Calculated properties

DFT-HSE06 predicts that F_O in sapphire (Al2O3) (remark: shallow levels aren't counted) has a highest stable charge of 1 e and a lowest stable charge of -1 e.

DFT-r2SCAN gives Pt3AgB (space group P-6m2) a width of hyperbolic range of 0.00 eV and a mean interband ε2 from 800 to 2500 nm of 24.

r2SCAN+U predicts that CrCm2SbO7 (space group Imma) has a sizes of spin moments (with spin-orbit coupling, Cr) of 2.51 μB, a sizes of spin moments (with spin-orbit coupling, Cm) of 6.10 μB and a net spin moment (with spin-orbit coupling) of 3.00 μB per formula unit.

DFT-PBEsol predicts that B-Ta2O5 (-4.5% uniaxial deformation along [100], cell otherwise fixed) has an energy relative to the unstrained cell of 24.96 meV/atom and a uniaxial stress, positive in tension of -14.60 GPa.

DFT-HSE06 gives rock-salt ZrC (space group Fm-3m) (-2% uniaxial strain along [111]) a lowest optical phonon at the zone centre (negative if imaginary) of 395.9 cm⁻¹.

r2SCAN+rVV10 predicts that a (10-11) slab of Al2(CN2)3 (space group R-3c) has a surface energy of 0.85 J/m².

r2SCAN+rVV10 predicts that Rb2CeU2Se6 (space group C2/m) has an effective density of valence states at 300 K of 3.8e+20 per cm³, a distance to the next valence band of its spin of 0.03 eV and a distance to the valence top of the other spin of 1.82 eV.

DFT-r2SCAN predicts that La3GaO6 (space group Cmc21) has a magnetic moment of 0.00 μB per atom.

r2SCAN+U+rVV10 gives RbMnSn2Br8 (space group P-1) a volume of 32.6 Å³ per atom.

r2SCAN with HSE06 band edges gives Na on K's site in KNaS (space group Pnma) (in the growth that favours it most) a formation energy with Fermi level at valence band top (charge 0) of 0.20 eV.

DFT-r2SCAN gives CaSO2 (space group Aea2) a hole mass (harmonic mean over directions) of 1.481 m_e and a highest zone-centre vibration of the computed cell of 838.6 cm⁻¹.

r2SCAN+U predicts that Ba2La2MnW2O12 (space group R-3m) has a volume of 13.6 Å³ per atom.

r2SCAN+rVV10 gives C7H10N2O (space group Pca21) an electron density of states mass of 4.2 m_e, an effective density of conduction states at 300 K of 2.2e+20 per cm³, a distance to the next conduction band of 0.00 eV, a hole mass of 4.1 m_e, a hole density of states mass of 3.6 m_e and an effective density of valence states at 300 K of 1.7e+20 per cm³.

r2SCAN+rVV10 gives K2ZnBr4 (space group P21/m) a bulk modulus of 14 GPa.

vdW-DF-C09 predicts that O_i (q = 0) in Y2In3Al3N8 (space group P-4) (32-site supercell) (remark: doubtful) has a theoretical widest gap near the Fermi level of 0.507 eV.

r2SCAN+rVV10 predicts that a (11-1) slab of Cs3BiTe3 (space group C2/c) (remark: perhaps lowered by a distortion) has a surface energy of 0.23 J/m².

DFT-r2SCAN predicts that Mg2Pd3Cu2 (space group C2/m) has a mean interband ε2 from 800 to 2500 nm of 20.

PBEsol+DMFT predicts that LiCrS2 (space group P-3m1) (fixed LiCrSe2 cell) has a largest lasting moment of a d shell in the paramagnet of 3.140 μB and a largest instantaneous moment of a d shell of 3.342 μB.

DFT-r2SCAN gives AgAlO2 (space group I-42d) an energy above hull of 84 meV/atom, a cohesive energy of 5.13 eV/atom and a density of 5.48 g/cm³.

r2SCAN with HSE06 band edges predicts that Sr_Si in 4H-SiC (at (0, 0, 0), Wyckoff 2a) (remark: further charges may be stable) has a transition level above valence band (+1/0) of 1.00 eV, a transition level below conduction band (+1/0) of 2.14 eV, a transition level above valence band (0/-1) of 1.45 eV, a transition level below conduction band (0/-1) of 1.69 eV, a transition level above valence band (-1/-2) of 1.94 eV and a transition level below conduction band (-1/-2) of 1.20 eV.

DFT-r2SCAN predicts that PtAg5 (space group Cm) has a reflectance (450 nm) of 58 %, a reflectance (550 nm) of 64 %, a reflectance (633 nm) of 66 % and a reflectance (650 nm) of 67 %.

DFT-PBEsol predicts that MgIn2SnAs4 (space group I-42m) has a lowest optical phonon at the zone centre (negative if imaginary) of 52.97 cm⁻¹.

DFT-r2SCAN predicts that Sn-119 Mossbauer data on Fe3SnV2(PO4)6 (space group P1) has an isomer shift against CaSnO3 or SnO2 (Sn) of -0.22 mm/s, a quadrupole splitting (Sn) of -0.18 mm/s, a field gradient Vzz (Sn) of 2.09 ×10²¹ V/m² and a field gradient's asymmetry (Sn) of 0.62.

DFT-HSE06 gives Cu5ZnSe (space group P4/mmm) a lowest optical phonon at the zone centre (negative if imaginary) of 97.24 cm⁻¹.